Simulation summary

Formula & Symmetry & Functional & Result \\
\hline
W3Ge & Pm-3n & DFT-HSE06 & conventional cell volume (Z = 2) 121.6 Å³ \\
InAu$_2$ZnGa & No. 156 & PET-MAD-S 1.6 (machine-learned potential) & conventional cell volume 99.62 Å³; number of formula units Z 1 \\
Ti$_3$ZrO$_8$ & No. 115 & DFT (LDA) & unit cell volume (12 atoms) 116.6 Å³ \\
Hf$_2$TiVN & No. 123 & SevenNet-0 (machine-learned potential) & unit cell volume (5 atoms) 84.09 Å³; volume per atom 16.82 Å³ \\
Ta$_2$RuCo$_3$ & No. 166 & DFT-PBEsol & unit cell volume (hexagonal axes) 232.9 Å³; number of formula units Z 3; volume per atom 12.94 Å³ \\
Ga$_4$P$_3$N & No. 215 & DFT-PBE & unit-cell volume 146.4 Å³; number of formula units Z 1; volume per atom 18.29 Å³ \\
CrTi2HfN4 & Cm & MACE-MPA-0 (machine-learned potential) & volume of the unit cell (Z = 2) 158.2 Å³ \\
Pb4O(PO4)2 & C2 & DFT-PBE & unit cell volume 528.9 Å³; number of formula units Z 2 \\
Fr$_2$CuAgTiTe$_4$ & No. 21 & r²SCAN+D3(BJ) & unit-cell volume (18 atoms) 623.3 Å³ \\
WTa$_2$S$_4$Se$_2$ & No. 156 & r²SCAN+D3(BJ) & cell volume (9 atoms) 183.3 Å³ \\
ilmenite-type NaMgCl$_3$ & - & DFT-PBE & unit cell volume (hexagonal axes, Z = 6) 710.4 Å³; volume per atom 23.68 Å³ \\
Mo$_2$N (dimolybdenum nitride) & No. 166 & DFT-PBE & unit cell volume (hexagonal axes, Z = 3) 108.9 Å³ \\
c-boron phosphide & - & SevenNet-l3i5+D3(BJ) (machine-learned potential) & volume of the unit cell 90.93 Å³; number of atoms in the cell 8 \\
BaTh2N3 & C2/m & DFT-r2SCAN & unit cell volume (24 atoms) 452.9 Å³; volume per atom 18.87 Å³ \\
Li$_2$ScTa & No. 25 & SevenNet-l3i5 (machine-learned potential) & unit cell volume (Z = 1) 75.92 Å³ \\
D022 niobium trialuminide & - & DFT-PBEsol & cell volume 125.2 Å³; number of atoms in the cell 8 \\
LiHg$_2$In & No. 123 & r²SCAN+rVV10 & unit cell volume (Z = 1) 83.68 Å³ \\
La2YO2 & I4/mmm & DFT-PBEsol & volume of the conventional unit cell 280.1 Å³; number of atoms in the cell 10 \\
Ni$_2$GeSi & No. 4 & PET-OMat-S (machine-learned potential) & unit cell volume 98.65 Å³; number of formula units Z 2; volume per atom 12.33 Å³ \\
HfRuPtSi2 & I-4m2 & DFT-PBEsol & conventional cell volume 152.2 Å³; number of atoms in the cell 10 \\
Au2AgIn2Sn & P-4m2 & DFT-HSE06 & cell volume V 140.0 Å³; number of formula units Z 1 \\
Ni3Cd & P63/mmc & DFT-r2SCAN & volume of the conventional unit cell (8 atoms) 101.1 Å³; volume per atom 12.63 Å³ \\
Ru$_3$PdGa$_4$ & No. 123 & DFT-r2SCAN & cell volume (8 atoms) 109.8 Å³; volume per atom 13.72 Å³ \\
YCo$_2$Ni$_3$P$_3$ & No. 63 & DFT-r2SCAN & unit-cell volume 457.9 Å³; number of atoms in the cell 36 \\
MgSnO3 & Imma & DFT-PBEsol & cell volume 228.4 Å³; number of formula units Z 4; volume per atom 11.42 Å³ \\
GaCdBi$_2$ & No. 225 & AM05 & volume of the conventional unit cell (16 atoms) 410.4 Å³ \\
V2GeO & Cmmm & DFT-PBEsol & unit cell volume 97.58 Å³; number of atoms in the cell 8; volume per atom 12.20 Å³ \\
AcHgBi2 & P4/nmm & r²SCAN+rVV10 & unit cell volume 247.8 Å³; number of formula units Z 2 \\
In$_4$P$_2$AsSb & No. 82 & GFN1-xTB (tight binding) & cell volume V (16 atoms) 457.0 Å³ \\
Ta2O5 & I4/mmm & DFT-PBE & unit cell volume (14 atoms) 270.0 Å³; volume per atom 19.28 Å³ \\
Cs2Mg4Cd13 & R3m & DFT-r2SCAN & unit cell volume (hexagonal axes, Z = 3) 1462 Å³ \\
Ti$_5$InAl$_4$ & No. 123 & DFT-r2SCAN & unit cell volume 166.3 Å³; number of formula units Z 1 \\